orthorhombic MgSiN2 (Pna21)
functional: QSGW
calculated band gap E_g: 7.20 eV
measured: band gap 5.6 eV (X-ray emission and absorption)

LiCN (Pnma)
functional: HSE
calculated band gap E_g: 7.27 eV

AgNb2PS10 (C2/c)
functional: HSE
calculated band gap E_g: 2.24 eV

PtNi7 (P-6m2), under uniaxial strain of +1% in the [11-20] direction
functional: r²SCAN
calculated band gap E_g: 0.00 eV

Zn2AsN3 (Cmc21)
functional: HSE
calculated band gap E_g: 3.00 eV

TlYbS2 (R-3m)
functional: HSE
calculated band gap E_g: 1.11 eV

Sc2GaAlN4 (I-4), under uniaxial strain of -1.5% in the [110] direction
functional: GW (G₀W₀@HSE06)
calculated band gap E_g: 4.20 eV

LaAgSe2 (P2/m)
functional: TASK
calculated band gap E_g: 2.81 eV